Fe(SeO3)F (P21/c) (at 300 K) was studied in r²SCAN+U, where its lattice thermal conductivity equals 4.6 W/(m K), its isotopically pure lattice thermal conductivity equals 4.6 W/(m K), its lattice thermal conductivity in 100 nm grains equals 3.1 W/(m K), its lattice thermal diffusivity equals 1.9 mm²/s, its isochoric heat capacity equals 2.47 MJ/(m³ K) and its heat capacity weighted anharmonic linewidth percent of frequency equals 2.0. orthorhombic BaMnS2 (Cmcm) (300 K) was studied in r²SCAN+rVV10, where its lattice thermal conductivity equals 1.6 W/(m K), its isotopically pure lattice thermal conductivity equals 1.6 W/(m K), its lattice thermal conductivity in 100 nm grains equals 1.2 W/(m K), its lattice thermal diffusivity equals 1.0 mm²/s, its isochoric heat capacity equals 1.55 MJ/(m³ K) and its heat capacity weighted anharmonic linewidth percent of frequency equals 4.4.